{"formula": "Cs2NaCmF6", "sg": "No. 225", "xc": "DFT-r2SCAN", "size of the spin moment μS per curium atom with spin-orbit interaction included [μ_B]": 6.17, "spin contribution to the total magnetic moment with SOC [μB per formula unit]": 6.83}
{"formula": "PaLiCsSe3", "sg": "No. 63", "xc": "r²SCAN+rVV10", "size of the spin moment per protactinium atom with spin-orbit interaction included [μ_B]": 0.90}
{"formula": "ZnCo2Ta", "sg": "No. 225", "xc": "DFT-r2SCAN", "size of the spin moment per cobalt atom with spin-orbit interaction included [μ_B]": 1.27}
{"formula": "AcFeIrO6", "sg": "P312", "xc": "r²SCAN+U", "size of the spin moment per iron atom with spin-orbit interaction included [μ_B]": 3.93, "size of the spin moment per iridium atom with spin-orbit interaction included [μ_B]": 1.06}
{"formula": "OsCrCaP2", "sg": "No. 119", "xc": "DFT-r2SCAN", "size of the spin moment per chromium atom with spin-orbit interaction included [μ_B]": 2.48, "spin contribution to the total magnetic moment with SOC [μB per formula unit]": 2.69}
{"formula": "K3Ba2US6", "sg": "C2/m", "xc": "r²SCAN+rVV10", "size of the spin moment per uranium atom with spin-orbit interaction included [μ_B]": 1.10}
{"formula": "Au2PtMn", "sg": "No. 139", "xc": "DFT-r2SCAN", "size of the spin moment per manganese atom with spin-orbit interaction included [μ_B]": 4.19, "size of the spin moment per platinum atom with spin-orbit interaction included [μ_B]": 0.20}
{"formula": "CuScTeO6", "sg": "P42nm", "xc": "DFT-r2SCAN", "size of the spin moment per copper atom with spin-orbit interaction included [μ_B]": 1.03}
{"formula": "Sr3Fe2TeO9", "sg": "P-3m1", "xc": "r²SCAN+U", "size of the spin moment per iron atom with spin-orbit interaction included [μ_B]": 3.83}
{"formula": "NiSbO2Cl", "sg": "No. 11", "xc": "r²SCAN+U+rVV10", "size of the spin moment per nickel atom with spin-orbit interaction included [μ_B]": 1.67}
{"formula": "WCuO3F2", "sg": "No. 11", "xc": "DFT-r2SCAN", "size of the spin moment per copper atom with spin-orbit interaction included [μ_B]": 0.74}
{"formula": "MnSiTe3", "sg": "No. 148", "xc": "r²SCAN+rVV10", "size of the spin moment per manganese atom with spin-orbit interaction included [μ_B]": 4.16, "spin contribution to the total magnetic moment with SOC [μB per formula unit]": 4.02}
{"formula": "Cu2MnI4", "sg": "P-42m", "xc": "r²SCAN+U+rVV10", "size of the spin moment per manganese atom with spin-orbit interaction included [μ_B]": 4.50}
{"formula": "PtIrVTa", "sg": "No. 47", "xc": "DFT-r2SCAN", "size of the spin moment per vanadium atom with spin-orbit interaction included [μ_B]": 1.37}
{"formula": "K2LiPt2O6", "sg": "C2/m", "xc": "DFT-r2SCAN", "size of the spin moment per platinum atom with spin-orbit interaction included [μ_B]": 0.00, "spin contribution to the total magnetic moment with SOC [μB per formula unit]": 0.00}
{"formula": "Sn3CoZr5", "sg": "No. 193", "xc": "DFT-r2SCAN", "size of the spin moment per cobalt atom with spin-orbit interaction included [μ_B]": 1.56, "spin contribution to the total magnetic moment with SOC [μB per formula unit]": 0.70}
{"formula": "NpAgBr5", "sg": "No. 15", "xc": "r²SCAN+U", "size of the spin moment per neptunium atom with spin-orbit interaction included [μ_B]": 2.85}
{"formula": "SnCe2At2", "sg": "No. 166", "xc": "r²SCAN+rVV10", "size of the spin moment per cerium atom with spin-orbit interaction included [μ_B]": 1.01}